Computed values

Cs2KInBi2 [Ibam] by r²SCAN+rVV10 shifted to the HSE06 gap -> calculated onset energy in excess of the band gap E_g 0.19 eV, photon energy at which the direct absorption coefficient reaches 10 μm⁻¹ 1.65 eV, α_direct at λ = 589 nm 20 per μm, theoretical maximum power conversion efficiency of a 0.5 μm thick solar cell from direct absorption 24.3 %
Ta2RuPtSn2 [I-42d, No. 122] by r2SCAN meta-GGA -> E_above_hull 0.0 meV atom⁻¹, cohesive energy E_c 6.21 eV/atom, ρ 12.48 g/cm³, formation energy per atom including spin-orbit coupling -0.473 eV/atom
Rb2CuAgZn2Se4 [C2/m, No. 12], -2.4% uniaxial strain along [100], other dimensions held by DFT (PBEsol) (remark: without LO-TO splitting) -> highest-frequency Γ mode without LO–TO splitting 318 cm^-1
AgCNS [R3m, No. 160] by DFT (PBEsol) -> frequency of the lowest Γ-point optical mode (negative values denote imaginary frequencies) 67.15 cm^-1, direction-averaged optical dielectric constant 3.804, n_∞ (orientational average) 1.950, optical anisotropy Δn (n_e − n_o) 0.306
SrYCuTe2Se [Cmcm, No. 63], free carriers (electrons) by HSE06+SOC -> maximum S²σ/τ at 300 K 3.2 ×10¹⁰ W/(m K² s), maximum S²σ/τ at 600 K 8.8 ×10¹⁰ W/(m K² s), maximum S²σ/τ at 900 K 16 ×10¹⁰ W/(m K² s)
Fe3Pd6Au [P21/m, No. 11] by r2SCAN meta-GGA -> calculated energy gap including spin-orbit interaction 0.00 eV
K3BSe3 [P21/m, No. 11] by the RPA on the volume (on r²SCAN's orbitals) -> RPA equilibrium volume 29.49 A^3/atom
Y2CoRuSi2 [P-4m2, No. 115] by r2SCAN meta-GGA -> volume-normalized absorption cross section of a small nanosphere in water (400–700 nm) 20 μm²/μm³, volume-normalized absorption cross section of a small nanosphere in water (700–1350 nm) 6.2 μm²/μm³
NbW5 [Cmmm, No. 65] by r2SCAN meta-GGA -> Drude plasma energy ħΩ_p 6.75 eV, root mean square (RMS) electron velocity on the Fermi surface 8.79 ×10⁵ m/s, ρ_0 × λ 10.2 ×10⁻¹⁶ Ω m², ω_p,min 6.68 eV, largest intraband plasma frequency 6.86 eV, ρ_0λ along the best axis 10.0 ×10⁻¹⁶ Ω m²
Ca4TiSn3Si4O20 [P-1, No. 2] by r2SCAN meta-GGA -> position of the strongest infrared absorption band 841 cm^-1, infrared intensity I_IR of the strongest IR-active phonon 2905 km/mol, total IR intensity 27051 km/mol, maximum polar LO phonon wavenumber 1013 cm^-1
Li3PaPu3S8 [R-3m, No. 166] by r2SCAN meta-GGA -> hole eff. mass (ab plane) 13 m0, hole mass parallel to the c-axis 41 m0
Ag2ZnSnS4(103) with an AuZn(110) overlayer by r²SCAN+rVV10 -> minimum interfacial distance 2.37 Å, interfacial dipole -0.13 eV